Calculated properties

With r2SCAN, we obtain for Ta8VGa2 in C2/m, monoclinic a plasma frequency of 2.79 eV, a root-mean-square Fermi velocity of 2.42 ×10⁵ m/s, an electrical resistivity times electron MFP of 17.5 ×10⁻¹⁶ Ω m², a lowest Drude plasma frequency of 2.56 eV, a largest principal plasma frequency of 3.06 eV and a product of bulk resistivity and mean free path (ρ_0λ) along the optimal axis of 14.6 ×10⁻¹⁶ Ω m².

Calculations on the (11-20) surface plane of PtPd3 in P-6m2, hexagonal (8.2 Å slab) with rVV10 (remark: doubtful) yield an electronic DOS in a window of about ±0.2 eV centered on the Fermi energy of 2.221 states/eV per atom.

Calculations on F on O's site in Ag6W3O8(TeO3)4 in C2/c (site 8f at 0.08 0.12 0.95) with r2SCAN with HSE06 band edges yield a ZPL (h⁺ capture at q = -1) of 2.30 eV, a Franck-Condon shift d_FC for capture of a hole by a center of charge -1 of 0.81 eV, an average phonon energy for hole capture in charge state -1 of 41 meV, a classical activation energy for non-radiative capture of a hole by the defect with charge -1 of 0.68 eV, an emission peak energy for radiative hole capture in charge state -1 of 1.49 eV and a free-to-bound emission linewidth at 300 K (hole capture in charge state -1) of 0.53 eV.

Calculations on PuPO4 in P21/c, monoclinic with r2SCAN yield a bulk modulus of 119 GPa.